Sr<sub>4</sub>Sb<sub>2</sub>S (I4/mmm) was studied in LDA, where its cell volume V equals 481.9 Å³, its number of atoms in the cell equals 14 and its volume per atom equals 34.42 Å³.
Within r2SCAN, Ta4N3 (Fmmm) is found to have a unit cell volume (Z = 4) of 330.8 Å³ and a volume per atom of 11.81 Å³.
ZrTiSnS<sub>6</sub> (P1) was studied in PET-OMat-S+D3(BJ) (machine-learned potential), where its unit cell volume (9 atoms) equals 189.5 Å³ and its volume per atom equals 21.05 Å³.
Within r2SCAN+D3(BJ), LiBeAs (P4/nmm) is found to have a unit cell volume of 84.86 Å³ and a number of atoms in the cell of 6.
Mo<sub>2</sub>AsP (P-6m2) was studied in r2SCAN, where its unit cell volume (4 atoms) equals 60.98 Å³.
Within r2SCAN50, LGSe (LiGaSe<sub>2</sub>) (P-4m2) is found to have a cell volume (4 atoms) of 89.47 Å³.
Ba<sub>4</sub>MnOs<sub>2</sub>O<sub>12</sub> (R3m) was studied in PBE+U, where its unit-cell volume (hexagonal axes) equals 847.0 Å³ and its number of formula units Z equals 3.
sulvanite Cu<sub>3</sub>NbTe<sub>4</sub> (P-43m) was studied in r2SCAN, where its unit-cell volume (8 atoms) equals 211.5 Å³.
Be<sub>4</sub>IBrF<sub>6</sub> (Cm) was studied in PBE, where its volume of the unit cell (24 atoms) equals 448.3 Å³.
Within r2SCAN+SOC, CsLi2Cl2I (P21/m) is found to have a unit cell volume (Z = 2) of 380.6 Å³.
Within HSE06, CoPd4Ni2Cu (P4mm) (remark: doubtful: it relaxed to a cell whose proportions differ from the given one's by over 8%) is found to have a volume of the unit cell of 109.3 Å³ and a number of atoms in the cell of 8.
Within rev-vdW-DF2, InBNAs (Amm2) is found to have a unit cell volume of 158.2 Å³ and a number of atoms in the cell of 8.